{"formula": "MnP-type PdGe", "sg": "Pnma", "xc": "r2SCAN, with independent particles", "film's extinction coefficient k at 248 nm": 2.38, "film's refractive index n at 248 nm": 1.97}